First-principles data

Within DFT (r2SCAN), cubic InCo4CuSe8 (F-43m) is found to have a volume of 19.0 Å³ per atom.